First-principles data

Calculations on N3NbTa2 (R32, no. 155) with MACE-MPA-0 (machine-learned potential) yield a cell volume V (hexagonal axes, 18 atoms) of 196.4 Å³.
Calculations on NpOs2Si2 (I4/mmm, no. 139) with PET-OMat-S (machine-learned potential) yield a cell volume V of 168.3 Å³ and a number of formula units Z of 2.
With r²SCAN, we obtain for LuW (Fd-3m, no. 227) a cell volume V (16 atoms) of 315.0 Å³.
Calculations on AuGa3Nb12 (Pmmm, no. 47) with r²SCAN yield a cell volume V (16 atoms) of 277.4 Å³.